Computed values

compound	symmetry	case	theory	remark	calculated electronic band gap [eV]
Mn2SrAs2	P-3m1, trigonal	in the SrMn2P2 lattice	LDA	-	0.00
Si5Sn	P3m1	-	HSE06	-	0.54
SnInNaP2	R3m, rhombohedral	-	HSE06	-	0.96
Mg2Hg2RhNi	C2	-	HSE06	-	0.00
SnRhTe	P21/c, monoclinic	-	HSE06	-	0.51
AgAs2O6	C2/m, monoclinic	-	HSE06	-	1.56
Ru2ScAs2	I4/mmm, tetragonal	in the ScRu2P2 lattice	OFR2	-	0.00
Al2ZnB2ON4	P21, monoclinic	-	r2SCAN	-	2.46
C28H38Br2Cu2N2P2PtS2	P-1	-	HSE06	-	3.32
Ga3NAs2	P3m1	-	mBEEF	-	0.00
Cs3F5	Fdd2, orthorhombic	-	HSE06	-	2.52
Sn2PtLa	Cmcm, orthorhombic	-	r2SCAN	-	0.00
FeTi4	I4/m, tetragonal	-	HSE06	-	0.00
IrCaCl6	C2/m, monoclinic	-	HSE06	-	1.48
HoTl2NaI6	R3, rhombohedral	-	HSE06	4f levels left out	4.01
SrZrN2	R-3m	-	HSE06	-	1.17